Simulation summary

According to PET-MAD-S 1.6 (machine-learned potential), orthorhombic PtTi5 (space group Cmmm) has a bulk modulus K of 122 GPa.
According to r2SCAN meta-GGA, rhombohedral Pt7CaSr2B2 (space group R-3m) has a bulk modulus K of 144 GPa.
According to r²SCAN+U, tetragonal TaTi2O6 (space group P42nm) has a bulk modulus K of 229 GPa.
At the r2SCAN meta-GGA level, tetragonal AcB4 (space group P4/mbm) shows a bulk modulus K of 161 GPa.